Simulation summary

DFT-r2SCAN predicts that TaSc$_{3}$O$_{7}$ [C222$_{1}$] has a ΔE$_{f}$ of -3.56 eV per atom.
DFT-r2SCAN predicts that Np$_{2}$CoNaO$_{8}$ [Cmmm] has an electron effective mass m* of 7.60 m0.
r2SCAN with HSE06 band edges predicts that N on the O site in brannerite-type magnesium metavanadate (site 4i at 0.31 0 0.44) has a (3+/2+) charge transition level above the VBM of 1.67 eV and a (3+/2+) charge transition level below the CBM of 2.49 eV.
r2SCAN+rVV10 gives a-Ta$_{0.66}$Ge$_{0.29}$Nb$_{0.05}$O$_{2.35}$ (remark: a learned potential made the glass) a mass density (ρ) of 6.162 g/cc, a Young's modulus of 72.198 GPa, an average cation coordination of 5.073, an avg. bond length of 1.898 angstrom and an energy of formation ΔE$_{f}$ of -2.664 eV per atom.
r2SCAN+rVV10 gives Ge$_{3}$WO$_{6}$ [C2/c] a calculated density of 5.43 g/cc, a formation energy with respect to competing phases of 154 meV per atom and a crystal binding energy relative to isolated atoms of 5.41 eV per atom.
DFT-HSE06 gives NaCaRuCl6 [P-31c] a calculated minimum direct energy gap of 2.19 eV.
DFT-r2SCAN predicts that Ni$_{3}$MnSc$_{2}$ [P6$_{3}$/mmc] has a distance between nearest nickel atoms of 2.43 angstrom, a d$_{NN}$(Mn–Ni) of 2.47 angstrom and a d$_{NN}$(Sc–Ni) of 2.84 angstrom.
r2SCAN with HSE06 band edges gives S on the F site in Ca$_{5}$B$_{3}$O$_{9}$F [Cm] a spectral width of the emission at T = 300 K (e⁻ capture, initial q = 0) of 0.67 eV.
optB88-vdW predicts that Hf$_{4}$B$_{2}$GeZn [P$\bar{6}$m2] has an atomic volume of 17.3 Å3/atom.
DFT-r2SCAN gives CaMg5Se6 [C2/m] an average second-order on-site IFC of Ca atoms of 96 N/m, an average second-order on-site IFC of Mg atoms of 58 N/m and an average second-order on-site IFC of Se atoms of 90 N/m.
r2SCAN+U predicts that InCoF$_{6}$ [P$\bar{1}$] has a ΔE$_{f}$ of -2.47 eV per atom.
DFT-r2SCAN predicts that ordered Mg$_{0.5}$Zn$_{0.5}$O [Pna2$_{1}$] has a centre wavenumber of the strongest Raman band of 429 cm⁻¹, an area percentage of the strongest Raman peak of 19, a scattering efficiency of the strongest Raman line of 7.2 ×10⁻⁹ per cm per sr, a total Raman scattering efficiency of 39 ×10⁻⁹ per cm per sr and an average ion-clamped dielectric constant of 3.38.
DFT-r2SCAN predicts that MgYGe [P$\bar{6}$2m] has a shear modulus G of 50 GPa and a Young's modulus of 121 GPa.
DFT-r2SCAN predicts that TiTaAl6 [P4/mmm] has an average interband ε₂ between 800 and 2500 nm of 20.
DFT-r2SCAN gives Al$_{2}$FeCr [Fm$\bar{3}$m] a Re(ε) at 633 nm of 6.4 and an Im(ε) at 633 nm of 12.
TM gives Cu$_{3}$Cr [Pmmn] (remark: not the ground state) an electronic DOS in a window of about ±0.2 eV centered on the Fermi energy of 0.671 states/eV per atom, a spin polarization near the Fermi level of 25.25 % and a max. atomic spin moment m$_{s}$ of 3.146 Bohr magnetons.
r2SCAN-L gives Zn$_{3}$Pb$_{3}$Se$_{5}$Te [P3m1] an atomic volume of 31.2 Å3/atom.
r2SCAN+DMFT at 600 K with a fixed double counting gives Pb$_{8}$Au$_{2}$Pd$_{6}$CoZr$_{8}$ [P$\bar{4}$2m] (double counting: fixed, bands: r2scan, kelvin: 600) a magnetic-ion share of the DMFT DOS at the gap edge where that share is smaller (0 if gapless or if a wide band sets the gap) of 0.00 %.
DFT-r2SCAN predicts that Ga$_{8}$Zn$_{2}$Pt [C2/m] has an interband imaginary permittivity ε″ at 0.5 eV of 105, an interband imaginary permittivity ε″ at 0.75 eV of 73, an interband imaginary permittivity ε″ at 1 eV of 57, an interband imaginary permittivity ε″ at 1.25 eV of 44, an interband imaginary permittivity ε″ at 1.5 eV of 43 and an interband imaginary permittivity ε″ at 2 eV of 33.
DFT-HSE06 predicts that AmK$_{3}$F$_{7}$ [Cm] has a calculated minimum direct energy gap of 3.56 eV.
DFT-r2SCAN predicts that Cu$_{2}$Pt$_{8}$Ni [C2/m] has a mean Bader effective charge Q$_{B}$ of Ni of 0.58 e, a mean Bader effective charge Q$_{B}$ of Pt of -0.18 e and a mean Bader effective charge Q$_{B}$ of Cu of 0.43 e.
DFT-r2SCAN predicts that BaRh12Si6 [R-3m] has a calculated density of 8.75 g/cc, a formation energy with respect to competing phases of -24 meV per atom, a crystal binding energy relative to isolated atoms of 5.79 eV per atom and a DOS at the Fermi level of 0.51 per eV per atom.
r2SCAN, for the best-conducting or the mean polarisation gives Al$_{3}$Ca [Pm$\bar{3}$m] (remark: above a zero of ε1 at 1.02 eV that is too damped to count) a lowest plasmon energy for the most conductive or the average polarisation of 14.12 eV.
DFT-r2SCAN gives Pt$_{2}$YGe$_{2}$ [C2/m] an electronic density of states at the Fermi level N(E$_{F}$) of 0.35 per eV per atom.
DFT-r2SCAN predicts that YRh6As4 [P-6m2] has an abs. cross section per particle volume (small sphere in water, 400–700 nm) of 12 μm²/μm³ and an abs. cross section per particle volume (small sphere in water, 700–1350 nm) of 4.6 μm²/μm³.
DFT-r2SCAN gives FrK5I6 [C2/m] a r2SCAN band gap before spin-orbit correction of 4.47 eV.
r2SCAN with HSE06 band edges gives a Zn antisite on the Al site in zinc thioaluminate [Fd$\bar{3}$m] (in the growth that favours it most) (remark: further charges may be stable) an E$_{form}$ (E$_{F}$ at midgap) of 0.73 eV.
DFT-r2SCAN predicts that YHfCu [Cmcm] has a second-order elastic constant C$_{11}$ of 131 GPa, a second-order elastic constant C$_{12}$ of 47.8 GPa, a second-order elastic constant C$_{13}$ of 62.8 GPa, a second-order elastic constant C$_{22}$ of 152 GPa, a second-order elastic constant C$_{23}$ of 49.4 GPa and a second-order elastic constant C$_{33}$ of 151 GPa.
DFT-r2SCAN predicts that a (010)-oriented surface of SmKP$_{4}$O$_{12}$ [C2/c] (terminated by 2 O, with 2 O beneath) has a γ$_{surf}$ of 0.51 J m-2.
DFT-r2SCAN gives Zn$_{2}$Ni$_{6}$Mn [Fmmm] a spontaneous magnetization of 0.73 T and a spin polarisation at the Fermi level of -50 %.
DFT-r2SCAN predicts that Sc5Fe2Cu [I4/mcm] has an EFG V$_{zz}$ (Fe) of -2.82 ×10²¹ V/m², an electric field gradient asymmetry η at the iron nucleus of 0.49, an EFG V$_{zz}$ (Cu) of 0.70 ×10²¹ V/m², an electric field gradient asymmetry η at the copper nucleus of 0.00, a modulus of the copper nuclear quadrupole coupling e²Qq/h of 3.74 MHz and a max. NQR freq. (Cu) of 1.87 MHz.
r2SCAN with HSE06 band edges gives a missing Zr atom in polar orthorhombic zirconia (in the growth that favours it most) (remark: further charges may be stable) an E$_{form}$ (E$_{F}$ at midgap) of 2.51 eV.